tetragonal AgIn<sub>5</sub>Se<sub>8</sub> (001) on top of tetragonal praseodymium oxybromide (001) by r2SCAN+rVV10 with HSE06 band edges (remark: 4f levels left out) -> valence offset (film less substrate) 1.53 eV, conduction offset (film less substrate) -2.67 eV